hybrid DFT (HSE06) predicts that ZrSiC2 [#115] (remark: without LO-TO splitting) has a highest Γ-point phonon frequency of 763 cm^-1.